When TlCuF3 (I4/mcm) is calculated with DFT-r2SCAN, the net moment per formula unit is 0.00 μB.
When TlTiSbO6 (No. 149) is calculated with DFT-r2SCAN, the net moment per formula unit is 0.00 μB.
When KAsP2S6 (No. 1) is calculated with DFT-r2SCAN, the net moment per formula unit is 0.00 μB.
We ran DFT-r2SCAN on NbVS2 (Pnma) and found that its net moment per formula unit is 0.00 μB.